Formula; Space group; System; Functional; Remark; Result
TaPt8Al2; C2/m, monoclinic; -; DFT (r2SCAN); -; "interband part of Im ε(ω) at a photon energy of 0.5 eV 86; interband part of Im ε(ω) at a photon energy of 0.75 eV 50; interband part of Im ε(ω) at a photon energy of 1 eV 34; interband part of Im ε(ω) at a photon energy of 1.25 eV 29; interband part of Im ε(ω) at a photon energy of 1.5 eV 28; interband part of Im ε(ω) at a photon energy of 2 eV 26"
MgB12; Fm-3m; (331) surface; r²SCAN+rVV10; -; surface energy per unit area 2.73 J/m2
Sr3CaCu2O6; Cm, monoclinic; -; DFT (r2SCAN); -; "shear modulus μ 62.3 GPa; modulus of elasticity in tension 158 GPa; Poisson's ratio ν 0.26; mass density 5.21 g/cm³; bulk modulus 109 GPa; universal elastic anisotropy (AU) 0.38"
ZnGa3SnN5; P21, monoclinic; -; hybrid DFT (HSE06); -; calculated smallest valence-to-conduction band separation at the same k-point 2.23 eV
Ga4SnSe7; Pc, monoclinic; -; r²SCAN+rVV10 and r²SCAN; -; "elastic modulus c11 79.8 GPa; elastic modulus c12 18.7 GPa; elastic modulus c13 12.6 GPa; elastic modulus c22 59.8 GPa; elastic modulus c23 14.6 GPa; elastic modulus c33 65.4 GPa"
CdP2O6; P212121; -; DFT (r2SCAN); -; r2SCAN band gap without spin-orbit coupling 4.57 eV
m-MgB12C2; -; hole carriers; r²SCAN with spin–orbit coupling; -; maximum power factor per unit relaxation time (PF/τ) for Seebeck magnitudes ≥ 100 μV/K at room temperature 20 ×10¹⁰ W/(m K² s)
Ba2AgTaO6; Fm-3m, cubic; -; DFT (r2SCAN); -; "Vzz at the Ta nucleus -0.33 ×10²¹ V/m²; (Vxx − Vyy)/Vzz at the Ta site 0.00; Ta NQCC (absolute value) 25.5 MHz; max. NQR freq. (Ta) 5.47 MHz; Vzz at the O nucleus 8.30 ×10²¹ V/m²; (Vxx − Vyy)/Vzz at the O site 0.00"
In2Al2SbAs3; P-4m2; +0.75% uniaxial strain along [001]; DFT (r2SCAN); without LO-TO splitting; highest phonon wavenumber at q = 0 (without LO–TO splitting) 355 1/cm
Cu3Zn4Ga; P-6m2, hexagonal; -; DFT (r2SCAN); -; "ω_log (r2SCAN) 15.2 meV; electron–phonon coupling constant times mean square phonon energy 84 meV²"
2L-Mg2Al2S5; -; -; r²SCAN+rVV10; -; "interfacial normal stiffness 41.4 GPa/nm; shear stiffness Ks 11.5 GPa/nm; van der Waals gap (nucleus to nucleus) 3.25 Å"
CsCdAuSe2; Cmme; -; r²SCAN+rVV10; -; "Vzz at the Cs nucleus 1.48 ×10²¹ V/m²; (Vxx − Vyy)/Vzz at the Cs site 0.90; Cs NQCC (absolute value) 0.123 MHz; max. NQR freq. (Cs) 0.024 MHz; Vzz at the Cd nucleus 4.95 ×10²¹ V/m²; (Vxx − Vyy)/Vzz at the Cd site 0.29"
Ge2SiAs; R-3; -; hybrid DFT (HSE06); -; calculated energy band gap 0.94 eV
La2ZnNiS6; P-1; -; r²SCAN+rVV10; -; "mass density 4.87 g/cm³; formation energy with respect to competing phases 88 meV atom⁻¹; cohesive energy per atom 4.87 eV per atom"
Magnéli phase V5O9; P-1; -; r²SCAN+rVV10; -; bulk modulus B 219 GPa
non-crystalline Ge0.06Sb0.4Te0.54; -; -; r²SCAN+rVV10; a learned potential made the glass; "harmonic cV at 500 K 0.203 J/(g K); harmonic cV at 600 K 0.203 J/(g K)"
Ba5C24F8; P3, trigonal; -; DFT (r2SCAN); -; "mass density 3.80 g/cm³; formation energy with respect to competing phases 22 meV atom⁻¹; cohesive energy per atom 6.77 eV per atom; total density of states (TDOS) at EF 0.06 per eV per atom"
SnSeS; P63mc, hexagonal; -; r²SCAN+rVV10; -; "shear modulus μ 22.0 GPa; modulus of elasticity in tension 54.4 GPa; Poisson's ratio ν 0.23; mass density 5.17 g/cm³; bulk modulus 25.1 GPa; universal elastic anisotropy (AU) 4.0"
BaBeSiO4; Cm, monoclinic; -; DFT (r2SCAN); -; bulk modulus B 96 GPa
Rb3Ca2BiO6; C2/m, monoclinic; -; DFT (r2SCAN); -; bulk modulus B 74 GPa
non-crystalline O-Al-Mg (28.6 at.% Al and 14.3 at.% Mg, balance O); -; Ge dopant on an Al site, mean value for the sites sampled; DFT (r2SCAN); "the same calculation in HSE06 failed its lab check; a learned potential made the glass"; "(+/0) CTL above the VBM 3.09 eV; (0/−) CTL above the VBM 2.28 eV; (+/−) CTL above the VBM 2.69 eV"
BaMo3O10; P21/c, monoclinic; N dopant on an O site, at (0.37, 0.12, 0.11) on a 4e lattice site; r²SCAN with HSE06 band edges; -; FWHM at room temperature of the luminescence from electron capture by a centre of charge 0 0.68 eV
Sr7Sn3O2; Cmmm; -; DFT (r2SCAN); -; net spin moment 0.00 μ_B/atom
RbVP2S7; C2; -; r²SCAN+rVV10; -; "elastic modulus c44 6.1 GPa; elastic modulus c55 10.0 GPa; elastic modulus c66 21.6 GPa; elastic modulus c15 3.5 GPa; elastic modulus c25 -3.4 GPa; elastic modulus c35 0.3 GPa"